Simulation summary

We ran r2SCAN on ordered Hf3In0.25Al0.75 in P4/mmm and found that its interband ε2 (0.5 eV) is 60, its interband ε2 (0.75 eV) is 56, its interband ε2 (1 eV) is 53, its interband ε2 (1.25 eV) is 44, its interband ε2 (1.5 eV) is 31 and its interband ε2 (2 eV) is 30.
We ran r²SCAN with HSE06 band edges on Al on C's site in MgB2C2 in Cmce (site 16g at 0.12 0.17 0.22, in the growth that favours it most) (remark: further charges may be stable) and found that its formation energy with Fermi level at valence band top (charge +3) is 2.59 eV, its formation energy with Fermi level at valence band top (charge +2) is 3.40 eV, its formation energy with Fermi level at valence band top (charge +1) is 4.49 eV and its formation energy with Fermi level at valence band top (charge 0) is 6.33 eV.
We ran r²SCAN+U on AgNi2CoF8 in Cmmm (at 300 K) and found that its lattice thermal conductivity within one 100 nm grain (a) is 3.9 W/(m K), its lattice thermal conductivity within one 100 nm grain (b) is 3.5 W/(m K) and its lattice thermal conductivity within one 100 nm grain (c) is 4.2 W/(m K).
We ran r2SCAN on CuPtZn in Imm2 and found that its absorption of a small sphere in water (400 to 700 nm) is 20 μm²/μm³ and its absorption of a small sphere in water (700 to 1350 nm) is 4.9 μm²/μm³.